r2SCAN + spin-orbit coupling gives schreibersite (triiron phosphide) a magnetic anisotropy energy of 0.013 meV per magnetic atom, a magnetic anisotropy field of 0.19 T, a magnetic hardness parameter of 0.23, a bound on the energy product of 239 kJ/m³ and a spin magnetisation of 1.79 T. Experiment gives it a saturation magnetisation of 1.19 T (tetragonal, 293 K).
DFT (r2SCAN) predicts that Rb₂CrO₄ (rubidium chromate) (Pnma) has a mean longitudinal polar phonon of 27 meV.
r2SCAN+U+rVV10 gives Fr₂AgMoCl₆ (Fm-3m) an energy above hull of 0.0 meV/atom, a density of 5.11 g/cm³ and a formation energy with spin-orbit coupling of -1.623 eV/atom.
r2SCAN+U predicts that Cs₂NaMnF₆ (I4/mmm) has a quadrupole coupling size (Na) of 2.97 MHz, a highest NQR line (Na) of 1.49 MHz, a field gradient Vzz (Mn) of -8.26 ×10²¹ V/m², a field gradient's asymmetry (Mn) of 0.00, a quadrupole coupling size (Mn) of 65.9 MHz and a highest NQR line (Mn) of 19.8 MHz.
DFT-PBEsol gives Ta2NbWSe6 (R3) a lowest optical phonon at the zone centre (negative if imaginary) of 56.95 cm⁻¹.
DFT-PBEsol gives Au₂AgAl (P4/mmm) (lattice parameters set to Au₂AgZn values) a resistivity from phonons at 300 K (in the basal plane) of 5.553 μΩ cm, a resistivity from phonons at 300 K (along c) of 6.215 μΩ cm, an electron-phonon coupling constant λ of 0.299 and an electrons' mean free path at 300 K of 18.09 nm.
DFT (r2SCAN) gives Nb₃Ag (Cmmm) a plasma frequency of 5.62 eV, a rms Fermi velocity of 5.75 ×10⁵ m/s, a resistivity times mean free path of 9.68 ×10⁻¹⁶ Ω m², a lowest plasma frequency of 4.16 eV, a highest plasma frequency of 6.48 eV and a resistivity times mean free path along best axis of 6.74 ×10⁻¹⁶ Ω m².
r2SCAN + spin-orbit coupling gives hole-type charge carriers in SrNi₂S₄ (P2₁/m) (remark: The undoped crystal's own electrons and holes change the coefficient by 10 μV/K or more up to 10¹⁹ per cm³ at 600 K and up to 10²⁰ at 900 K, and the second set's often at heavier doping and lower temperature too. Those values, of which some even have their sign reversed, hang on the gap, and on giving electrons and holes the same relaxation time. r2SCAN usually makes a gap too narrow) a Seebeck coefficient at 300 K (doping 1e+18 per cm³) of 719 μV/K, a Seebeck coefficient at 300 K (doping 1e+19 per cm³) of 521 μV/K, a Seebeck coefficient at 300 K (doping 1e+20 per cm³) of 327 μV/K and a Seebeck coefficient at 300 K (doping 1e+21 per cm³) of 150 μV/K.
DFT (r2SCAN) predicts that LuAl₃C₃ (P6₃/mmc) (remark: without LO-TO splitting) has a highest zone-center phonon of 847 cm-1.
DFT (r2SCAN) predicts that Co₅Al₄Pb (P4/mmm) has a density of states within about 0.2 eV of the Fermi level of 0.483 states/eV per atom.
r2SCAN+U gives corundum-type cobaltic oxide a mean Bader charge (Co) of 1.52 e and a mean Bader charge (O) of -1.02 e.
hybrid DFT (HSE06) predicts that the point defect Cᵢ in glassy Al₂₅Si₁₂.₅O₆₂.₅ (remark: this method missed its lab check; a learned potential made the glass; HSE06 spreads holes too much in silica; often inside a band) has a standard deviation over sites of the vertical level above valence band (charge 0 to -1) of 0.39 eV and a standard deviation over sites of the vertical level above valence band (charge -1 to -2) of 0.52 eV.
DFT-PBEsol gives WNb6Pd (I4/mmm) a density of states within about 0.2 eV of the Fermi level of 0.762 states/eV per atom, a shear modulus (Hill average) of 67.29 GPa, a Young's modulus (Hill average) of 182.1 GPa, an elastic constant C11 of 308.5 GPa, an elastic constant C12 of 163.1 GPa and an elastic constant C13 of 153.1 GPa.
HSE06 + spin-orbit coupling gives AgO (P21/c) a undoped Seebeck coefficient (600 K) of -298 μV/K and a undoped Seebeck coefficient (900 K) of -200 μV/K.
DFT (r2SCAN) predicts that Y₂BiRuO₈ (Cmmm) has an electron effective mass of 6.60 m_e.
DFT-PBEsol predicts that the (10-11) surface of Ir₄Co (R-3m) (9.3 Å thin film) has a mean distance to the nearest neighbour of 2.554 Å, a distance between the film's outermost nuclei of 8.361 Å and a shortest distance between two atoms of 2.508 Å.
r2SCAN+rVV10 gives Cs₂Na₃TlI₆ (C2/m) an electrons per atom (filled shells, Cs 5p) of 6.0, a band centre from the valence band top (filled shells, Cs 5p) of -7.46 eV, an electrons per atom (filled shells, Tl 6s) of 2.0, a band centre from the valence band top (filled shells, Tl 6s) of -3.96 eV, an electrons per atom (filled shells, Tl 6p) of 0.9 and an electrons per atom (filled shells, I 5p) of 5.6.
DFT (r2SCAN) gives Sc₄CoRu (I422) a largest atomic moment of 0.70 μB, a magnetisation of 0.00 T, a size of the spin polarisation at Fermi level of 0.00 % and a lead of parallel spins over the best other order of -4 meV per magnetic atom.
DFT (r2SCAN) predicts that Sr₂Zn₄InGe₃ (P-4m2) has an electrons per atom (filled shells, Ge 4s) of 1.7, a band centre from the Fermi level (filled shells, Ge 4s) of -8.66 eV, an electrons per atom (filled shells, Ge 4p) of 3.9 and a band centre from the Fermi level (filled shells, Ge 4p) of -2.82 eV.
r2SCAN+rVV10 predicts that glassy In₁₁Sn₇S₈₂ (remark: a learned potential made the glass) has a density of 3.06 g/cm³.
PET-OMat-S (machine-learned potential) gives LuCoIrGe₂ (I-4m2) (+0.75% (001) biaxial strain) (remark: without LO-TO splitting) a highest zone-center phonon of 293 cm-1.
DFT (r2SCAN) predicts that BaY₂Zn₆ (P6/mmm) has a field gradient Vzz (Ba) of 12.8 ×10²¹ V/m², a field gradient's asymmetry (Ba) of 0.00, a quadrupole coupling size (Ba) of 73.0 MHz, a highest NQR line (Ba) of 36.5 MHz, a field gradient Vzz (Y) of -2.53 ×10²¹ V/m² and a field gradient's asymmetry (Y) of 0.00.
DFT (r2SCAN) predicts that Ag₂Ge₄O₉ (Pca2₁) has a volume of 12 Å³/atom.
r2SCAN+rVV10 gives C₁₀H₁₀CdCl₂N₂ (P2₁/c) a mean Bader charge (N) of -1.33 e, a mean Bader charge (H) of 0.09 e, a mean Bader charge (Cd) of 1.23 e, a mean Bader charge (C) of 0.19 e and a mean Bader charge (Cl) of -0.69 e.
DFT (r2SCAN) predicts that V₃Sb(PO₄)₆ (P1) has an elastic constant (C11) of 132 GPa, an elastic constant (C12) of 10.5 GPa, an elastic constant (C13) of 46.8 GPa, an elastic constant (C22) of 130 GPa, an elastic constant (C23) of 45.7 GPa and an elastic constant (C33) of 91.7 GPa.
DFT-PBEsol gives ordered Mg₀.₂₅Zn₀.₇₅S (P-43m) (lattice parameters set to Zn₃CdS₄ values) a static dielectric constant of 9.
DFT (r2SCAN) predicts that Au₃CoIn₂ (P3m1) has a magnetic moment of 0.3 μB/atom.
DFT-PBEsol gives V₂CuAl (P4/mmm) a volume of 13 Å³/atom.
r2SCAN+rVV10 shifted to the HSE06 gap gives Ba₂CdBiSb (Cmc2₁) a refractive index at 589 nm (along a) of 4.03, a refractive index at 589 nm (along b) of 4.29 and a refractive index at 589 nm (along c) of 4.21.
DFT (r2SCAN) gives Ta₃Re₂CoSi₃ (P-62m) a volume of 14 Å³/atom.
r2SCAN+U predicts that the (110) surface of ZrVO₄ (C2/m) (outermost layer O, subsurface O and V, from the bulk band edges) has a surface ionization energy of 5.7 eV.
DFT (r2SCAN) predicts that the (001) surface of BaPdIn2Sn (I4mm) (ending in half a plane of Ba over Sn) has a work function of 2.5 eV.